the learned potential PET-MAD, at its own relaxed structure and not DFT's gives Ba5As3O12F apatite a volume in a learned potential, at its own relaxed structure of 17.69 Å³ per atom, a formation energy in a learned potential, at its own relaxed structures of -2.661 eV per atom and an energy above rivals in a learned potential, at its own relaxed structures of -2 meV per atom.